Computed values

- orthorhombic Ir3Rh3V2 (Pmmm): DFT-r2SCAN states at the Fermi level 0.46 per eV per atom
- orthorhombic GaMg6Zn5 (Cmmm): DFT-r2SCAN states at the Fermi level 0.29 per eV per atom
- CaLa4Mg5 (P4/mmm): DFT-r2SCAN states at the Fermi level 0.81 per eV per atom
- monoclinic CP2V6 (C2/m): DFT-r2SCAN states at the Fermi level 0.52 per eV per atom
- Sc4GeSiC2 (P-6m2): DFT-r2SCAN states at the Fermi level 0.17 per eV per atom
- trigonal NiRh2Zn3 (P-3m1): DFT-r2SCAN states at the Fermi level 0.40 per eV per atom
- orthorhombic GeNbPt (Pnma): DFT-r2SCAN states at the Fermi level 0.53 per eV per atom
- Y3Mg2Au3Cd (Amm2): DFT-r2SCAN states at the Fermi level 0.67 per eV per atom
- La6Mg23Ge (Fm-3m): DFT-r2SCAN states at the Fermi level 0.65 per eV per atom
- NiRhPd (I4mm): DFT-r2SCAN states at the Fermi level 0.90 per eV per atom
- NbMnCo2 (Fm-3m): DFT-r2SCAN states at the Fermi level 0.48 per eV per atom
- orthorhombic Ge3SiYb4 (Pmm2): DFT-r2SCAN states at the Fermi level 0.93 per eV per atom
- tetragonal AgAu6Pt (P4/mmm): DFT-r2SCAN states at the Fermi level 0.26 per eV per atom
- orthorhombic Fe2S2Y5 (Cmcm): DFT-r2SCAN states at the Fermi level 0.56 per eV per atom
- tetragonal AuOTi2Zr (P4/mmm): DFT-r2SCAN states at the Fermi level 0.40 per eV per atom
- rhombohedral Cu3Sn4 (R-3m): DFT-r2SCAN states at the Fermi level 0.33 per eV per atom
- triclinic In6Mg2Sn (P-1): DFT-r2SCAN states at the Fermi level 0.40 per eV per atom
- monoclinic Mg2Pd8V (C2/m): DFT-r2SCAN states at the Fermi level 0.55 per eV per atom
- Ca3Co4Sn13 (Pm-3n): DFT-r2SCAN states at the Fermi level 0.54 per eV per atom
- orthorhombic CTaV3 (Pnma): DFT-r2SCAN states at the Fermi level 0.55 per eV per atom
- tetragonal La2SrZn (P4mm): DFT-r2SCAN states at the Fermi level 0.94 per eV per atom
- monoclinic Ag5Au4Sn (C2/m): DFT-r2SCAN states at the Fermi level 0.29 per eV per atom
- La4AuPTe2 (P2/m): r2SCAN+rVV10 states at the Fermi level 0.76 per eV per atom
- rhombohedral AlNb2Zn3 (R-3m): DFT-r2SCAN states at the Fermi level 0.50 per eV per atom